{"formula": "SrZn(CO3)2", "sg": "I-42d", "xc": "r2SCAN meta-GGA", "lattice mismatch strain on Ge(001) (best symmetry-preserving match) [%]": 0.7}